1. TlRuSbO6 (P312): r2SCAN volume per atom 12.6 Å3/atom